Calculated properties

Within r2SCAN, a (101)-oriented surface of ScCoSn (space group No. 62) is found to have an E_surf of 1.2 J m-2.